First-principles data

r²SCAN+rVV10 gives trigonal Nb₃FeCo₂Te₆ in P31m, No. 157 a unit-cell volume (Z = 1) of 287.2 Å³.
r2SCAN gives orthorhombic WTaN₂ in Pmc2₁, No. 26 a unit-cell volume of 98.37 Å³ and a number of formula units Z of 2.
HSE06 predicts that orthorhombic HfSr₂O₄ in Pbam, No. 55 has a conventional cell volume of 207.6 Å³, a number of formula units Z of 2 and a volume per atom of 14.83 Å³.
PET-OMat-S (machine-learned potential) gives orthorhombic Y₂S₂Te in Immm, No. 71 a cell volume (10 atoms) of 304.4 Å³ and a volume per atom of 30.44 Å³.
PET-OMAD-S (machine-learned potential) predicts that rhombohedral YOF in R-3m, No. 166 has a volume of the unit cell (hexagonal axes) of 231.9 Å³, a number of formula units Z of 6 and a volume per atom of 12.89 Å³.
r2SCAN predicts that tetragonal MgRb₂SiSe₄ in I-42m, No. 121 has a unit-cell volume (16 atoms) of 461.4 Å³ and a volume per atom of 28.84 Å³.
MACE-MPA-0 (machine-learned potential) gives orthorhombic NaRb₆Cs₅O₁₂ in Pmm2, No. 25 a unit-cell volume (Z = 1) of 611.8 Å³.
PBE predicts that Sr2NbZrO6 in P4/mmm has a unit cell volume of 139.8 Å³ and a number of atoms in the cell of 10.
PET-OMat-S (machine-learned potential) predicts that Co5Cu3 in R-3m has a unit-cell volume (hexagonal axes) of 268.8 Å³ and a number of formula units Z of 3.
HSE06 predicts that tetragonal In₈AuSc₂ in P4/mmm, No. 123 has a volume of the unit cell (11 atoms) of 255.5 Å³.
PBEsol predicts that In5PAs4 in Imm2 has a unit cell volume of 549.6 Å³ and a number of formula units Z of 2.
HSE06 gives Ca7SnGe12O32 in Cm a unit cell volume of 1225 Å³, a number of formula units Z of 2 and a volume per atom of 11.78 Å³.
r²SCAN+D4 predicts that ferroelectric NaNO₂ has a cell volume (Z = 2) of 102.2 Å³.
PBE gives TiMnRh2 in Fm-3m a unit-cell volume (16 atoms) of 232.0 Å³.
r2SCAN predicts that orthorhombic InZnNO in Pmc2₁, No. 26 has a unit cell volume (Z = 2) of 111.1 Å³.
PBE predicts that TbNdNi2C8 in I4/mmm has a unit-cell volume of 453.6 Å³ and a number of atoms in the cell of 48.
PBEsol predicts that cubic InLi₃F₆ in Fm-3m, No. 225 has a unit cell volume of 505.7 Å³ and a number of atoms in the cell of 40.
r2SCAN predicts that tetragonal Rh₅Ti₄Sc in P4/mmm, No. 123 has a unit-cell volume of 151.3 Å³ and a number of atoms in the cell of 10.
LAK predicts that B2 IrAl in Pm-3m has a conventional cell volume of 27.06 Å³ and a number of formula units Z of 1.
LDA gives CsCl-type InLa in Pm-3m, No. 221 a unit cell volume (Z = 1) of 57.22 Å³ and a volume per atom of 28.61 Å³.
PBE gives cubic Sn₄Ir₄Sr₃ in I-43m, No. 217 a cell volume V (22 atoms) of 545.8 Å³.
r²SCAN+rVV10 gives tetragonal Ba₃Tl₂O₆ in I4/mmm, No. 139 a cell volume (Z = 2) of 400.0 Å³.
PET-OMAD-S (machine-learned potential) gives trigonal PbZrNBi in P3m1, No. 156 a conventional cell volume of 96.33 Å³, a number of atoms in the cell of 4 and a volume per atom of 24.08 Å³.
r²SCAN+rVV10 predicts that triclinic Mg₂Hg₃As₂O₈ in P-1, No. 2 has a unit-cell volume (Z = 1) of 215.4 Å³.
r²SCAN+rVV10 predicts that monoclinic NpTl₂NaS₄ in P2/m, No. 10 has a unit-cell volume (Z = 1) of 202.6 Å³.
r2SCAN gives orthorhombic ZnSr₂SbP in Ima2, No. 46 a cell volume of 573.4 Å³ and a number of formula units Z of 4.
r²SCAN+rVV10 gives triclinic C₈H₁₂BiCu₂I₅N₄ in P-1, No. 2 a conventional cell volume of 1060 Å³ and a number of atoms in the cell of 64.
LAK gives rhombohedral SbI₃ a conventional cell volume (hexagonal axes, 24 atoms) of 1135 Å³.
r²SCAN+U gives Ni5SiO8 in F-43m a unit cell volume (Z = 4) of 535.9 Å³ and a volume per atom of 9.570 Å³.
r2SCAN gives tetragonal GeSnTe₂ in P4/mmm, No. 123 a conventional cell volume of 118.2 Å³ and a number of formula units Z of 1.
optB88-vdW gives cubic AlAgLi₂ in F-43m, No. 216 a volume of the unit cell (16 atoms) of 254.3 Å³.
r²SCAN+rVV10 predicts that trigonal SnGaKSi₄P₂ in P3m1, No. 156 has a unit cell volume (9 atoms) of 205.5 Å³.